AsP (No. 12), As vacancy defect, growth conditions most conducive to defect formation by r²SCAN+rVV10 with HSE06 band edges → formation energy with Fermi level at valence band top (charge 0) 1.32 eV, formation energy with Fermi level at valence band top (charge -1) 1.39 eV, formation energy with Fermi level at valence band top (charge -2) 2.25 eV
GaZnON (No. 29), antisite O on the N sublattice, in equilibrium with the competing phases the host would decompose into by r²SCAN with HSE06 band edges → formation energy with Fermi level at valence band top (charge +1) -1.85 eV
yttrium aluminium monoclinic (Al2Y4O9), native Al interstitial, growth conditions most conducive to defect formation by r²SCAN with HSE06 band edges (remark: further charges may be stable) → formation energy with Fermi level at valence band top (charge +3) -10.82 eV, formation energy with Fermi level at valence band top (charge +2) -6.15 eV, formation energy with Fermi level at valence band top (charge +1) -2.27 eV
stannite Cu2CdSnS4 (I-42m), Sn vacancy, in the growth that favours it most by r²SCAN with HSE06 band edges → formation energy with Fermi level at valence band top (charge +2) 2.75 eV, formation energy with Fermi level at valence band top (charge +1) 3.01 eV, formation energy with Fermi level at valence band top (charge -2) 4.82 eV, formation energy with Fermi level at valence band top (charge -3) 6.37 eV
Ba2SiSe4 (No. 11), substitutional La impurity at the Ba site, Wyckoff 2e, fractional coordinates (0.21, 0.25, 0.04), defect formation energy minimized over allowed chemical potentials by r²SCAN+rVV10 with HSE06 band edges (remark: further charges may be stable) → formation energy with Fermi level at valence band top (charge +1) -1.32 eV, formation energy with Fermi level at valence band top (charge -1) 3.84 eV
Ca5B3O9F (No. 8), native F interstitial, growth conditions most conducive to defect formation by r²SCAN with HSE06 band edges (remark: further charges may be stable) → formation energy with Fermi level at valence band top (charge 0) 1.99 eV, formation energy with Fermi level at valence band top (charge -1) 3.59 eV
HgP2 (No. 96), H interstitial, growth conditions most conducive to defect formation by r²SCAN with HSE06 band edges → formation energy with Fermi level at valence band top (charge +1) 0.48 eV, formation energy with Fermi level at valence band top (charge 0) 2.22 eV, formation energy with Fermi level at valence band top (charge -1) 2.85 eV
Zr2Pt2GaSb (I-42d), Sn on Sb's site, in the growth that favours it most by r²SCAN with HSE06 band edges → formation energy with Fermi level at valence band top (charge 0) 0.69 eV, formation energy with Fermi level at valence band top (charge -1) 0.73 eV
α-ZnP2 (P43212), Se on P's site, site 8b at 0.01 0.02 0.37, in the growth that favours it most by r²SCAN with HSE06 band edges → formation energy with Fermi level at valence band top (charge +1) 0.28 eV, formation energy with Fermi level at valence band top (charge 0) 1.81 eV, formation energy with Fermi level at valence band top (charge -1) 3.56 eV
BaSiN2 (No. 64), N vacancy defect, 8f site at (0, 0.1, 0.42), most favorable growth conditions for the defect by r²SCAN with HSE06 band edges → formation energy with Fermi level at valence band top (charge +3) -1.47 eV, formation energy with Fermi level at valence band top (charge +2) -1.25 eV, formation energy with Fermi level at valence band top (charge +1) -0.62 eV, formation energy with Fermi level at valence band top (charge 0) 2.38 eV, formation energy with Fermi level at valence band top (charge -1) 5.57 eV, formation energy with Fermi level at valence band top (charge -2) 9.73 eV
WIn6O12 (No. 148), native O interstitial, growth conditions most conducive to defect formation by r²SCAN with HSE06 band edges → formation energy with Fermi level at valence band top (charge +4) 0.42 eV, formation energy with Fermi level at valence band top (charge +3) -0.27 eV, formation energy with Fermi level at valence band top (charge +1) 1.22 eV, formation energy with Fermi level at valence band top (charge 0) 2.68 eV, formation energy with Fermi level at valence band top (charge -1) 5.43 eV, formation energy with Fermi level at valence band top (charge -2) 7.23 eV
Ag2GaAlS4 (I-4), Mg on Al's site, in the growth that favours it most by r²SCAN with HSE06 band edges (remark: further charges may be stable) → formation energy with Fermi level at valence band top (charge -1) 1.53 eV
α-SrCN2 (No. 62), substitutional Y impurity at the Sr site, growth conditions most conducive to defect formation by r²SCAN with HSE06 band edges (remark: further charges may be stable) → formation energy with Fermi level at valence band top (charge +1) -2.19 eV, formation energy with Fermi level at valence band top (charge -1) 6.22 eV
SnGa4Sb2Se (No. 121), substitutional F impurity at the Se site, growth conditions most conducive to defect formation by r²SCAN+rVV10 with HSE06 band edges (remark: further charges may be stable) → formation energy with Fermi level at valence band top (charge +1) 1.84 eV, formation energy with Fermi level at valence band top (charge -1) 1.94 eV
ordered Ga0.25Al0.75N (No. 31), antisite Al on the Ga sublattice, growth conditions most conducive to defect formation by r²SCAN with HSE06 band edges → formation energy with Fermi level at valence band top (charge 0) -0.05 eV
rhombohedral BaBiO3 (R-3), N on O's site, in the growth that favours it most by r²SCAN with HSE06 band edges (remark: further charges may be stable) → formation energy with Fermi level at valence band top (charge +1) 3.43 eV
SnCdAg2SeS3 (No. 8), antisite S on the Se sublattice, growth conditions most conducive to defect formation by r²SCAN+rVV10 with HSE06 band edges → formation energy with Fermi level at valence band top (charge 0) 0.04 eV
Ga2AgAsSe2 (No. 119), substitutional F impurity at the Se site, growth conditions most conducive to defect formation by r²SCAN+rVV10 with HSE06 band edges → formation energy with Fermi level at valence band top (charge +1) 1.25 eV, formation energy with Fermi level at valence band top (charge -1) 2.07 eV
Na5Nd4Si4O16F (I-4), Zr on Nd's site, in the growth that favours it most by r²SCAN with HSE06 band edges (remark: further charges may be stable) → formation energy with Fermi level at valence band top (charge +1) -3.51 eV, formation energy with Fermi level at valence band top (charge 0) 1.79 eV, formation energy with Fermi level at valence band top (charge -1) 8.79 eV
YIrF6 (R-3), O on F's site, in the growth that favours it most by r²SCAN with HSE06 band edges (remark: further charges may be stable) → formation energy with Fermi level at valence band top (charge 0) 1.42 eV, formation energy with Fermi level at valence band top (charge -1) 3.70 eV
YZn3N3 (P63/mmc), C on N's site, site 4f at 1/3 2/3 0.08, in equilibrium with the phases into which the crystal would decompose by r²SCAN with HSE06 band edges → formation energy with Fermi level at valence band top (charge 0) 3.90 eV, formation energy with Fermi level at valence band top (charge -1) 3.92 eV
Y2ZnO4 (C2/m), Zn on Y's site, site 4i at 0.11 0 0.45, in the growth that favours it most by r²SCAN with HSE06 band edges → formation energy with Fermi level at valence band top (charge 0) 1.96 eV, formation energy with Fermi level at valence band top (charge -1) 3.09 eV
C6H4Ag2N2O5 (P21/c), H vacancy, site 4e at 0.16 0.51 0.37, in equilibrium with the phases into which the crystal would decompose by r²SCAN+rVV10 with HSE06 band edges → formation energy with Fermi level at valence band top (charge +1) 0.82 eV, formation energy with Fermi level at valence band top (charge 0) 1.39 eV, formation energy with Fermi level at valence band top (charge -1) 2.97 eV
Y2C3N6 (No. 12), native N interstitial, in equilibrium with the competing phases the host would decompose into by r²SCAN with HSE06 band edges (remark: further charges may be stable) → formation energy with Fermi level at valence band top (charge +2) 2.62 eV, formation energy with Fermi level at valence band top (charge +1) 2.89 eV, formation energy with Fermi level at valence band top (charge 0) 4.09 eV, formation energy with Fermi level at valence band top (charge -1) 6.10 eV, formation energy with Fermi level at valence band top (charge -2) 9.25 eV
Sr3Ba3Sb2N2 (No. 194), antisite Sb on the N sublattice, growth conditions most conducive to defect formation by r²SCAN+rVV10 with HSE06 band edges (remark: further charges may be stable) → formation energy with Fermi level at valence band top (charge +2) 3.13 eV, formation energy with Fermi level at valence band top (charge +1) 3.50 eV, formation energy with Fermi level at valence band top (charge 0) 3.71 eV
hexagonal WSi2 (P6222), B on Si's site, in the growth that favours it most by r²SCAN with HSE06 band edges → formation energy with Fermi level at valence band top (charge 0) 1.22 eV, formation energy with Fermi level at valence band top (charge -1) 1.23 eV
HfZrO4 (P21), Y on Hf's site, in the growth that favours it most by r²SCAN with HSE06 band edges → formation energy with Fermi level at valence band top (charge +1) 1.44 eV, formation energy with Fermi level at valence band top (charge 0) 1.92 eV, formation energy with Fermi level at valence band top (charge -1) 2.74 eV
CdBiS2Br (No. 12), antisite Br on the S sublattice, Wyckoff position 4i (0.08, 0, 0.76), at the chemical potential limit that most favours the defect by r²SCAN with HSE06 band edges → formation energy with Fermi level at valence band top (charge +1) -1.25 eV, formation energy with Fermi level at valence band top (charge -1) 3.53 eV
R-Nb2O5, substitutional N impurity at the O site, Wyckoff position 4i (0.15, 0, 0.51), at the chemical potential limit that most favours the defect by r²SCAN with HSE06 band edges → formation energy with Fermi level at valence band top (charge 0) 3.60 eV, formation energy with Fermi level at valence band top (charge -1) 5.48 eV
SnCdAsP (No. 24), Sn vacancy defect, growth conditions most conducive to defect formation by r²SCAN+rVV10 with HSE06 band edges → formation energy with Fermi level at valence band top (charge +2) 1.58 eV, formation energy with Fermi level at valence band top (charge +1) 1.73 eV, formation energy with Fermi level at valence band top (charge 0) 1.59 eV, formation energy with Fermi level at valence band top (charge -1) 2.93 eV
OsTe2 (No. 58), Te vacancy defect, growth conditions most conducive to defect formation by r²SCAN with HSE06 band edges (remark: further charges may be stable) → formation energy with Fermi level at valence band top (charge 0) 4.66 eV, formation energy with Fermi level at valence band top (charge -1) 4.68 eV, formation energy with Fermi level at valence band top (charge -2) 5.64 eV
ordered In0.2Al0.8Sb (No. 44), H interstitial, growth conditions most conducive to defect formation by r²SCAN+rVV10 with HSE06 band edges → formation energy with Fermi level at valence band top (charge +1) 1.46 eV, formation energy with Fermi level at valence band top (charge -1) 2.34 eV